{"formula": "Li3AlMo2O6(AsO4)2", "sg": "P-1, #2", "xc": "r2SCAN with spin–orbit coupling", "valence-band spin splitting [meV]": 0.00, "coefficient α of the SOC-induced valence-band spin splitting [eV Å]": 0.00, "CB spin splitting [meV]": 0.00, "conduction-band spin-splitting coefficient α [eV Å]": 0.00}